Simulation summary

r2SCAN+U+rVV10 gives Mo2Re2O13 (Cmc21) a total spin moment per formula unit of 0.00 μB.
r2SCAN meta-GGA gives MgNbCo4Ga2 (P4/mmm) (remark: another spin order may be lower) a magnetic moment of 1.59 μB per formula unit.